Calculated properties

With DFT-r2SCAN, we obtain for TmNiBi (F-43m) an rms vibrational amplitude of thulium along a single axis at T = 0 K of 0.032 Å, an rms vibrational amplitude of nickel along a single axis at T = 0 K of 0.044 Å and an rms vibrational amplitude of bismuth along a single axis at T = 0 K of 0.030 Å. Calculations on rock-salt cadmium oxide with DFT-r2SCAN yield an rms vibrational amplitude of cadmium along a single axis at T = 0 K of 0.036 Å and an rms vibrational amplitude of oxygen along a single axis at T = 0 K of 0.060 Å.